Computed values

Pd5 Sc4 Y1(101) surface in P4/mmm, tetragonal, film thickness 6.5 Å by GGA-PBEsol => density of states within about 0.2 eV of the Fermi energy 0.806 states/eV per atom
Sc3AgIn2 in P4/mmm by PBEsol+SOC => density of states within about 0.2 eV of the Fermi energy 0.864 states/eV per atom
FeRu2Ga in Fm-3m, at 6 GPa by LAK => density of states within about 0.2 eV of the Fermi energy 0.870 states/eV per atom, average electron speed at the Fermi level 3.861 10⁵ m/s, degree of spin polarisation around EF 30.29 %, maximum atom-resolved spin moment 3.209 μ_B
Zr2Au2GaAl in P-6m2 by PBEsol+SOC => density of states within about 0.2 eV of the Fermi energy 0.797 states/eV per atom
Cu1 In1 Zn1 in F-43m, cubic, cell parameters taken from PtZnIn by SCAN => density of states within about 0.2 eV of the Fermi energy 0.333 states/eV per atom, average electron speed at the Fermi level 12.81 10⁵ m/s
Ca2 Hf1 Ir4 Nb3 in C222, orthorhombic, under 2 GPa pressure by r²SCAN => density of states within about 0.2 eV of the Fermi energy 0.353 states/eV per atom
BaSrMgGa2As4 in Cm by PBEsol+D3(BJ) (remark: doubtful) => density of states within about 0.2 eV of the Fermi energy 0.129 states/eV per atom
Ag1 Au1 Ge4 La4 in Cm, monoclinic by AM05 => density of states within about 0.2 eV of the Fermi energy 0.690 states/eV per atom
rutile VO2 in P42/mnm, +0.75% shear strain between [110] and [001] by PBEsol+U => density of states within about 0.2 eV of the Fermi energy 0.550 states/eV per atom, degree of spin polarisation around EF 100 %, maximum atom-resolved spin moment 1.173 μ_B
S2 Se2 Sn1 Ti1 in P-1, triclinic by LDA => density of states within about 0.2 eV of the Fermi energy 0.328 states/eV per atom
Sc2Ni2Zn, (010) film, about 8 Å thick (on the ordered crystal's own axes), with Ir for the outermost Ni by optPBE-vdW => density of states within about 0.2 eV of the Fermi energy 0.712 states/eV per atom
As2 Pd3(010) surface in Ibam, orthorhombic, film thickness 20.5 Å by r²SCAN => density of states within about 0.2 eV of the Fermi energy 0.349 states/eV per atom